| crystal | symmetry | system | method | remark | result |
|---|---|---|---|---|---|
| Na2CeS3 | C2/m | - | r²SCAN | - | hole mass (at 11° from the normal to the bc plane) 3.6 m_e; hole mass (along b) 3.6 m_e; hole mass (at 11° from c) 6.7 m_e |
| MgTiPtCu | F-43m | - | GGA-PBEsol | - | resistivity at 300 K 42.4 μΩ cm |
| SnF3 | Fm-3m | - | r²SCAN + SOC | - | valence spin splitting 0.00 meV; valence spin splitting coefficient α 0.00 eV Å; conduction spin splitting 0.00 meV; conduction spin splitting coefficient α 0.00 eV Å |
| Ni7Ge | P-6m2 | - | r²SCAN | - | electrons per atom (filled shells, Ni 3d) 8.8; band centre from the Fermi level (filled shells, Ni 3d) -2.19 eV; electrons per atom (filled shells, Ge 4s) 1.5; band centre from the Fermi level (filled shells, Ge 4s) -10.11 eV; electrons per atom (filled shells, Ge 4p) 3.2; band centre from the Fermi level (filled shells, Ge 4p) -5.07 eV |
| Sr3Pd6As4P2 | Immm | - | r²SCAN | - | nearest neighbours (P–P) 2.21 Å; nearest neighbours (Pd–P) 2.37 Å; nearest neighbours (Pd–As) 2.55 Å; nearest neighbours (Sr–Pd) 3.24 Å |
| M'-lutetium tantalate | P2/c | Mn substitutional on Ta | r²SCAN with HSE06 band edges | further charges may be stable | transition level above valence band (+1/0) 1.10 eV; transition level below conduction band (+1/0) 4.65 eV; transition level above valence band (0/-1) 1.84 eV; transition level below conduction band (0/-1) 3.91 eV; transition level above valence band (-1/-2) 3.50 eV; transition level below conduction band (-1/-2) 2.25 eV |
| K2ThSeS2 | C2/m | N substitutional on S, in the growth environment that most promotes this defect | r²SCAN+rVV10 with HSE06 band edges | further charges may be stable | formation energy with Fermi level at valence band top (charge +2) 0.30 eV; formation energy with Fermi level at valence band top (charge +1) 0.93 eV; formation energy with Fermi level at valence band top (charge -1) 3.32 eV |
| luzonite Ga0.75Al0.25As | - | As interstitial, in the growth environment that most promotes this defect | r²SCAN with HSE06 band edges | - | formation energy with Fermi level at valence band top (charge +3) 3.25 eV; formation energy with Fermi level at valence band top (charge +2) 3.07 eV; formation energy with Fermi level at valence band top (charge +1) 2.87 eV; formation energy with Fermi level at valence band top (charge 0) 3.77 eV; formation energy with Fermi level at valence band top (charge -1) 4.70 eV |